Calculated properties

crystal & space group & system & measured & method & remark & result \\
\hline
Pb2MgZnTe4 & Pmmm & - & - & DFT-PBEsol & - & density of states within about 0.2 eV of the Fermi level 0.227 states/eV per atom \\
MgPt5P & P4/mmm & (001) surface, ending in half a plane of P over 2 Pt & - & DFT (r2SCAN) & - & outer atoms move out from slab middle (P) -0.39 Å \\
YCrCl6 & C2 & - & - & hybrid DFT (HSE06) & - & calculated least direct gap 4.16 eV \\
SnCa$_{2}$SrS$_{4}$ & P2/m, #10 & - & - & hybrid DFT (HSE06) & - & calculated band gap 2.5 eV \\
Bi$_{2}$Ir & P2$_{1}$/c, #14 & - & - & DFT (r2SCAN) & - & shear modulus 56 GPa; Young's modulus 143 GPa \\
MgMnCr2Se6 & R3 & - & - & DFT (r2SCAN) & metallic, and in good metals electrons carry most of the heat & bulk over shear modulus 1.90; longitudinal sound speed 4.86 km/s; transverse sound speed 2.71 km/s; mean sound speed 3.01 km/s; Debye temperature 327 K; minimum lattice thermal conductivity 0.76 W/(m K) \\
Ga$_{3}$ZnNd & I-4m2, #119 & (1 0 0) facet & - & DFT (r2SCAN) & - & surface energy 0.9 J/m2 \\
Ti$_{5}$O$_{8}$ & R3, #146 & - & - & r2SCAN+U & - & formation energy -3.2 eV/atom \\
ZrCuAs2 & P4/nmm & - & - & DFT (r2SCAN) & - & permittivity at 633 nm (ε1) 2.8; permittivity at 633 nm (ε2) 23 \\
aluminum nitride & - & Al vacancy paired with a Sc substitutional on Al & - & hybrid DFT (HSE06) & Sc_Al–v_Al can rearrange into a lower defect; shallow levels aren't counted & highest stable charge 1 e; lowest stable charge -3 e \\
trigonal tellurium & - & lattice vacancy & - & hybrid DFT (HSE06) & - & transition level above valence band (-1/-2) 0.37 eV \\
ordered Mg$_{0.25}$Cd$_{0.75}$Te & P3m1, #156 & +2% strain along the [1-100] axis, no transverse cell relaxation & - & DFT (r2SCAN) & - & lowest optical phonon at the zone centre (negative if imaginary) 24.81 cm⁻¹ \\
KH3As4O12 & P1 & - & - & DFT (r2SCAN) & - & electron density of states mass 0.56 m_e; effective density of conduction states at 300 K 1.1e+19 per cm³; distance to the next conduction band 1.31 eV; hole mass 19 m_e; hole density of states mass 20 m_e; effective density of valence states at 300 K 2.3e+21 per cm³ \\
Rh$_{9}$YCa$_{2}$ & R-3m, #166 & - & - & DFT (r2SCAN) & - & field gradient Vzz (Ca) 0.42 ×10²¹ V/m²; field gradient's asymmetry (Ca) 0.00; quadrupole coupling size (Ca) 0.414 MHz; highest NQR line (Ca) 0.089 MHz; field gradient Vzz (Y) 7.23 ×10²¹ V/m²; field gradient's asymmetry (Y) 0.00 \\
SnBeCu$_{2}$Se$_{4}$ & I-4, #82 & antisite Sn on the Cu sublattice, Wyck. 2c, x/a = 0, y/b = 0.5, z/c = 0.25 & - & r2SCAN with HSE06 band edges & further charges may be stable & transition level above valence band (+3/+2) 0.17 eV; transition level below conduction band (+3/+2) 1.03 eV; transition level above valence band (+2/+1) 0.37 eV; transition level below conduction band (+2/+1) 0.83 eV; transition level above valence band (+1/0) 1.19 eV; transition level below conduction band (+1/0) 0.01 eV \\
amorphous Zr$_{0.1818}$Al$_{0.1818}$O$_{0.6364}$ & - & Ce substitutional on Zr, averaged over sites & - & DFT (r2SCAN) & the same calculation in HSE06 failed its lab check; a learned potential made the glass & transition level above valence band (+1/0) 0.07 eV; transition level above valence band (0/-1) 2.55 eV \\
La2PtAu3Ge4 & P-4m2 & - & - & DFT (r2SCAN) & - & permittivity at 633 nm (ε1) -1.6; permittivity at 633 nm (ε2) 20 \\
ScY$_{3}$S$_{6}$ & Cm, #8 & - & - & HSE06+D3(BJ) & - & volume 23 Å³/atom \\
Sn$_{3}$Mg$_{3}$Se$_{2}$Te$_{4}$ & C2/m, #12 & - & - & PET-MAD-S 1.6 (machine-learned potential) & - & formation energy -0.7 eV/atom \\
Zn$_{3}$Au$_{5}$Y$_{4}$ & Pm, #6 & - & - & DFT (r2SCAN) & - & electrons per atom (filled shells, Y 4d) 2.3; band centre from the Fermi level (filled shells, Y 4d) -2.50 eV; electrons per atom (filled shells, Au 5d) 9.6; band centre from the Fermi level (filled shells, Au 5d) -5.03 eV; electrons per atom (filled shells, Zn 3d) 10; band centre from the Fermi level (filled shells, Zn 3d) -7.42 eV \\
Ti3NbZn8 & P3m1 & - & - & PET-OMat-S (machine-learned potential) & - & bulk modulus 106 GPa \\
ScMgPd4Ga2 & P4/mmm & - & - & DFT (r2SCAN) & - & electrons per atom (filled shells, Ga 4p) 2.5; band centre from the Fermi level (filled shells, Ga 4p) -3.32 eV \\
Ga$_{2}$InF$_{9}$ & P321, #150 & evaluated at temperature T = 300 K & - & DFT (r2SCAN) & - & frequency below which heat is carried (50%) 53 cm-1; frequency below which heat is carried (90%) 209 cm-1 \\
Au$_{2}$La$_{6}$CO & P2$_{1}$/c, #14 & - & - & DFT (r2SCAN) & - & states at the Fermi level per eV per atom of its element (La 5d) 0.71; states at the Fermi level per eV per atom of its element (La 4f) 0.059; states at the Fermi level per eV per atom of its element (Au 5d) 0.066; states at the Fermi level per eV per atom of its element (C 2p) 0.098; states at the Fermi level per eV per atom of its element (O 2p) 0.022 \\
Sr6Au2N & P21/c & - & - & DFT (r2SCAN) & - & states at the Fermi level 0.55 per eV per atom \\
pyrochlore lutetium titanate & - & - & density = 7290 kg/m³, or 7.29 g/cm³ & DFT (r2SCAN) & - & density 7.41 g/cm³; energy above competing phases 19 meV/atom; cohesive energy 7.04 eV/atom \\
ZnAg$_{4}$La$_{5}$ & P4/mmm, #123 & - & - & DFT (r2SCAN) & - & absorption of a small sphere in water (400 to 700 nm) 26 μm²/μm³; absorption of a small sphere in water (700 to 1350 nm) 6.8 μm²/μm³ \\
ZrMgN$_{2}$ & I4$_{1}$/amd, #141 & conduction-band electrons & - & HSE06 + spin-orbit coupling & - & Seebeck coefficient at 300 K (doping 1e+18 per cm³) -369 μV/K; Seebeck coefficient at 300 K (doping 1e+19 per cm³) -182 μV/K; Seebeck coefficient at 300 K (doping 1e+20 per cm³) -53 μV/K \\
Cu2O & Pn-3m & Mg on Cu's site next to Zn on Cu's site & - & hybrid DFT (HSE06) & the host may rearrange around Mg_Cu–Zn_Cu(0); the host may rearrange around Mg_Cu–Zn_Cu(-1); at or just beyond a band edge in HSE06 & transition level above valence band (0/-1) 2.09 eV; transition level below conduction band (0/-1) -0.06 eV \\
Y$_{6}$As$_{3}$P$_{2}$S & C2/m, #12 & - & - & DFT (r2SCAN) & - & elastic constant (C11) 197 GPa; elastic constant (C12) 31.5 GPa; elastic constant (C13) 34.5 GPa; elastic constant (C22) 166 GPa; elastic constant (C23) 65.7 GPa; elastic constant (C33) 161 GPa \\
Np$_{3}$PbCs$_{4}$O$_{12}$ & Im-3m, #229 & - & - & r2SCAN+U & - & magnetic moment 0.0 μB/atom \\
Ga$_{8}$InMg$_{2}$ & P4/mmm, #123 & - & - & DFT (r2SCAN) & - & plasma frequency 7.73 eV; rms Fermi velocity 11.6 ×10⁵ m/s; resistivity times mean free path 10.0 ×10⁻¹⁶ Ω m²; lowest plasma frequency 6.85 eV; highest plasma frequency 8.13 eV; resistivity times mean free path along best axis 9.27 ×10⁻¹⁶ Ω m² \\